Simulation summary

* Al₄CuNi₁₅ (P4/mmm): r²SCAN average volume of nickel atoms by Bader partitioning 12.5 Å3, average volume of copper atoms by Bader partitioning 10.6 Å3, average volume of aluminum atoms by Bader partitioning 4.9 Å3
* AlCoFe₂ (Pmmm): r²SCAN average volume of iron atoms by Bader partitioning 12.8 Å3, average volume of cobalt atoms by Bader partitioning 15.1 Å3, average volume of aluminum atoms by Bader partitioning 6.4 Å3